First-principles data

Calculations on YP5O14 [Pnma] with r2SCAN yield a splitting of the top two valence bands of 0.00 eV.
With r2SCAN, we obtain for double perovskite F6InK2Li a splitting of the top two valence bands of 0.00 eV.
Calculations on C11H15Cl6NO3 [P21] with r2SCAN+rVV10 yield a splitting of the top two valence bands of 0.06 eV.
With r2SCAN, we obtain for BeF6InK [P2_1/m] a splitting of the top two valence bands of 0.00 eV.
Calculations on C8H8Cl2O6 [P2_1/c] with r2SCAN+rVV10 yield a splitting of the top two valence bands of 0.08 eV.
Calculations on Br8PbSn3 [R-3m] with r2SCAN+rVV10 yield a splitting of the top two valence bands of 0.06 eV.
Calculations on CeK2Na2S4 [C2/m] with r2SCAN+rVV10 yield a splitting of the top two valence bands of 0.00 eV.
With r2SCAN, we obtain for BaF5Rh [C2/c] a splitting of the top two valence bands of 0.00 eV.
Calculations on C15H11NO3S [P-1] with r2SCAN+rVV10 yield a splitting of the top two valence bands of 0.04 eV.
With r2SCAN+rVV10, we obtain for Sn(CH3)2(SCN)2 [Pmmn] a splitting of the top two valence bands of 0.00 eV.
With r2SCAN, we obtain for AgAsO3 [C2/c] a splitting of the top two valence bands of 0.00 eV.
With r2SCAN, we obtain for SnGeO4 [Cmmm] a splitting of the top two valence bands of 0.62 eV.
With r2SCAN, we obtain for Ba3Ga2N4 [Pnna] a splitting of the top two valence bands of 0.00 eV.
With r2SCAN, we obtain for CaLaNO [R3m] a splitting of the top two valence bands of 0.00 eV.
Calculations on Bi6GaNb3O18 [P1] with r2SCAN yield a splitting of the top two valence bands of 0.02 eV.
Calculations on As2Rb4Se5 [Cm] with r2SCAN+rVV10 yield a splitting of the top two valence bands of 0.00 eV.